DFT results

formula  symmetry  case  method  result
LiHfZrIr$_2$CuSn$_2$  R3m  -  r2SCAN+rVV10  magnetic moment 0.00 Bohr magnetons per atom
RuSiP3O11  R-3c  -  DFT (r2SCAN)  highest lattice vibrational frequency 1324 cm⁻¹; zone-center wavenumber ν$_{LO}$ of the highest longitudinal mode 1324 cm⁻¹; DOS-weighted average phonon frequency ω$_{av}$ 545 cm⁻¹; T$_D$ derived from the average phonon frequency 1045 K; maximum phonon gap width Δω$_{max}$ 80 cm⁻¹; vibrational zero-point energy 101.4 meV/atom
Ba$_2$ZnAs$_2$  P2$_1$/c  -  r2SCAN+rVV10  NN Zn–As separation 2.30 Å; NN Ba–As separation 3.24 Å
CuAuInAlTe$_4$  I$\bar{4}$  +0.8% biaxial strain in the (110) plane  hybrid DFT (HSE06)  ε$_{zz}$ (z normal to the (110) plane) -0.587 %
Cs2NpSe2Br2  I4/mmm  -  r2SCAN+rVV10  hull distance 76 meV/atom; E$_{coh}$ 3.92 eV atom⁻¹; density ρ 5.01 g/cm^3; formation energy with SOC -1.798 eV atom⁻¹
Ni$_2$Rh  Immm  -  r2SCAN with spin–orbit coupling  orbital magnetic moment of nickel with spins along the b axis 0.057 μ_B; orbital moment per Ni atom (M ∥ c) 0.051 μ_B
Ni$_2$CrTi$_3$(PO$_4$)$_6$  R3  -  r2SCAN+U  average vibrational frequency of the nickel atoms 178 cm⁻¹; average vibrational frequency of the chromium atoms 323 cm⁻¹; average vibrational frequency of the titanium atoms 331 cm⁻¹; average vibrational frequency of the phosphorus atoms 645 cm⁻¹; average vibrational frequency of the oxygen atoms 515 cm⁻¹
Co$_2$NiIn$_3$  C2/m  -  PET-OMat-S (machine-learned potential)  polycrystalline shear modulus in the Voigt-Reuss-Hill approximation 24.93 GPa; Young's modulus E in the Hill approximation 69.06 GPa; polycrystalline Poisson's ratio ν (Hill average) 0.385; longitudinal wave velocity of the polycrystalline aggregate 3.850 km s⁻¹; isotropic aggregate V$_S$ 1.664 km s⁻¹; Debye temperature from elastic wave velocities 222.1 K
Sn(BF$_4$)$_2$ (tin(II) fluoroborate)  C2/m  -  r2SCAN+rVV10 shifted to the HSE06 gap  refractive index n for 589 nm light polarised at 47° to the c axis 1.56; refractive index n$_b$ at 589 nm 1.57; index of refraction at 589 nm along a principal axis tilted 24° from a 1.59
ordered AlP$_{0.6}$Sb$_{0.4}$  R3m  -1.5% biaxial strain in the (10-10) plane  PET-OMat-S (machine-learned potential)  lowest q = 0 optical phonon frequency ν$_{opt}$ (minus sign if imaginary) 35.58 cm⁻¹
C8H16I4O4U  P21/c  -  r2SCAN+rVV10  mean Bader charge on uranium atoms 2.18 e; mean Bader charge on hydrogen atoms 0.06 e; mean Bader charge on carbon atoms 0.44 e; mean Bader charge on oxygen atoms -1.13 e; mean Bader charge on iodine atoms -0.55 e
K$_8$Au$_2$O$_3$  C2/m  -  r2SCAN+rVV10  calculated electronic band gap 1.14 eV
Ti$_2$NbS$_6$  C2/m  -  r2SCAN+rVV10  orbital-resolved DOS at E$_F$ for Ti 3d (eV⁻¹ per Ti atom) 0.63; orbital-resolved DOS at E$_F$ for Nb 4d (eV⁻¹ per Nb atom) 0.96; orbital-resolved DOS at E$_F$ for S 3p (eV⁻¹ per S atom) 0.12
(100) orthorhombic YMn2PN surface  Cmcm, no. 63  thickness t = 7.1 Å  DFT-PBEsol  specific surface energy 2.33 J m-2
RbCaTiBr$_6$  C2/c  -  r2SCAN+U+rVV10  effective mass of holes at 5° to the a-axis 5.7 m0; hole effective mass along b 15 m0; hole effective mass at 5° from the normal to the ab plane 34 m0
CsKCa2P2  P4mm  -  DFT-PBEsol  lowest q = 0 optical phonon frequency ν$_{opt}$ (minus sign if imaginary) 49.91 cm⁻¹; orientationally averaged electronic relative permittivity ε$_r$,∞ 5.834; static refractive index n(0) averaged over directions 2.415
Ce$_2$AcCuN$_4$  Cmcm  -  DFT (r2SCAN)  mean Bader charge on cerium atoms 1.97 e; mean Bader charge on copper atoms 0.48 e; mean Bader charge on actinium atoms 1.99 e; mean Bader charge on nitrogen atoms -1.60 e
La$_3$AmO$_7$  Cmcm  -  DFT (r2SCAN)  depth of the other spin channel's band edge below the valence band maximum 0.53 eV; conduction band edge splitting ΔE$_c$ between spin channels 1.78 eV
Pb$_2$EuS$_3$  P$\bar{3}$m1  -  r2SCAN+rVV10  CIELAB lightness L* 60; color coordinate a* 1; yellowness (b*) -8; CIELAB chroma 8
Sc4Sb3  I-43d  -  DFT (r2SCAN)  mean Bader charge on scandium atoms 1.40 e; mean Bader charge on antimony atoms -1.87 e
Au2SnTe  P21/m  -  r2SCAN+rVV10  reflectance (λ = 450 nm) 57 %; reflectance (λ = 550 nm) 61 %; reflectance (λ = 633 nm) 63 %; reflectance (λ = 650 nm) 63 %
RbNiIrCl$_6$  P312  -  r2SCAN+U+rVV10  Curie-Weiss temperature θ$_{CW}$ 0.48 K
GaAl$_6$P$_6$As  R3m  neutral antisite Ga on the Al sublattice (GaAl) (site 5 of 6), 42-atom cell  DFT-PBEsol  calculated maximum bandgap in the neighbourhood of the Fermi energy 1.225 eV; calculated highest occupied to lowest unoccupied eigenvalue gap 1.225 eV
Ag$_{1-x}$Rh$_x$ (x = 0.254)  Fm$\bar{3}$m  configurationally random alloy  DFT (r2SCAN)  mixing energy 145.3 meV/atom; interaction parameter Ω 0.767 eV per shared site; density ρ 10.87 g/cm^3; deviation from Vegard's law, (V − V$_{Vegard}$)/V$_{Vegard}$ -0.3 %